Computed values

| Compound | Space group | System | Functional | Result |
|---|---|---|---|---|
| LiHgBr$_3$ | Pnma, orthorhombic | - | r2SCAN+rVV10 | density 5.19 g/cm³; energy relative to the most stable decomposition products 55 meV/atom; cohesive energy of the solid 2.33 eV atom⁻¹ |
| LaTaO4 | P2/c | - | DFT-HSE06 | computed min. direct gap 5.84 eV; density 7.72 g/cm³ |
| rock-salt rubidium iodide | - | under 2 GPa | GLLB-SC | hole eff. mass (directional harmonic avg.) 1.025 m_0 |
| CuFe$_2$S$_6$ | P2$_1$/c, monoclinic | (100) facet | r2SCAN+rVV10 | surface energy σ 0.81 J/m^2 |